Formula  Space group  Method  Result
La9In2Sn  P4/mmm, tetragonal  DFT (r2SCAN)  calculated band gap 0.00 eV
La8GaGe5  I-4, tetragonal  DFT (r2SCAN)  states at the Fermi level 0.55 per eV per atom